At the r2SCAN+rVV10 level, Cl₆Cs₂Ge [#225] shows a band centre from the valence band top (filled shells, Cl 3p) of -1.30 eV.

At the r2SCAN with HSE06 band edges level, B on Si's site in CaMgSi [Pnma] (in the growth that favours it most) (remark: further charges may be stable) shows a formation energy with Fermi level at valence band top (charge -1) of 1.81 eV.

At the r2SCAN+rVV10 level, As₂Pb₂S₆Sn [#147] shows a mean Bader charge (Pb) of 1.11 e, a mean Bader charge (Sn) of 1.13 e, a mean Bader charge (As) of 0.78 e and a mean Bader charge (S) of -0.82 e.

At the HSE06 level, platinum contact on GaAs, Pt(001)/GaAs(001), with carbon on the arsenic site at the interface (impurity sheet density 1.56×10¹⁴ cm⁻²) (remark: a coarse k-mesh; an idealized interface; the same calculation in r2SCAN failed its lab check on Si and Ge) shows a shift of the electron barrier (doped less clean) of 0.17 eV.